Simulation summary

Formula	Symmetry	Case	Theory	Lowest q = 0 optical phonon frequency ν_opt (minus sign if imaginary) [cm^-1]
Sr4GeTeI2	P2/m	-1.5% uniaxial strain along [100]	PET-OMAD-S (machine-learned potential)	40.37